{"formula": "trigonal Li6Fe3Sc5S14", "sg": "#156", "xc": "DFT (r2SCAN)", "unit cell volume [Å³]": 516.0, "number of formula units Z": 1, "volume per atom [Å³]": 18.43}
{"formula": "Pt8AgPd3Ge4", "sg": "Cm", "xc": "PET-OMAD-S (machine-learned potential)", "unit cell volume (Z = 2) [Å³]": 481.7}
{"formula": "tetragonal Ba8Bi4OH2", "sg": "#139", "xc": "DFT (PBEsol)", "volume of the unit cell [Å³]": 1018, "number of atoms in the cell": 30}
{"formula": "monoclinic Hg24Cd7MoSe32", "sg": "#8", "xc": "r2SCAN+rVV10", "unit cell volume [Å³]": 3697, "number of atoms in the cell": 128}
{"formula": "rhombohedral Cu2SnBr6", "sg": "#148", "xc": "hybrid DFT (HSE06)", "volume of the conventional unit cell (hexagonal axes) [Å³]": 850.2, "number of formula units Z": 3, "volume per atom [Å³]": 31.49}
{"formula": "rhombohedral Pd6Ga", "sg": "#148", "xc": "GFN1-xTB (tight binding)", "volume of the unit cell (hexagonal axes) [Å³]": 321.9, "number of formula units Z": 3}
{"formula": "orthorhombic FePd3Cu", "sg": "#63", "xc": "DFT (r2SCAN)", "unit cell volume [Å³]": 276.1, "number of formula units Z": 4}
{"formula": "orthorhombic NbVFe", "sg": "#38", "xc": "DFT (r2SCAN)", "volume of the conventional unit cell [Å³]": 344.4, "number of atoms in the cell": 24}